Computed values

PBEsol run on Cs3Tl2GaO6 (space group C2/m), +0.75% biaxial strain in the (010) plane (remark: doubtful) finished: hole effective mass (harmonic mean over directions) = 1.644 m₀
r²SCAN run on MoGaF6 (space group Fm-3m) (remark: doubtful) finished: hole effective mass (harmonic mean over directions) = 4.932 m₀
r²SCAN run on Ba2MgTeO6 (space group Fm-3m) (remark: doubtful) finished: hole effective mass (harmonic mean over directions) = 1.288 m₀
r²SCAN run on Pb5Mg2Se2Te5 (space group R3m) finished: hole effective mass (harmonic mean over directions) = 0.204 m₀